1. rhombohedral NiBa3O4 (space group R3c, rhombohedral): r2SCAN volume of the unit cell (hexagonal axes) 886.1 Å³, number of formula units Z 6
2. cubic Mg3GeN (space group Pm-3m, cubic): WC unit cell volume 78.23 Å³, number of atoms in the cell 5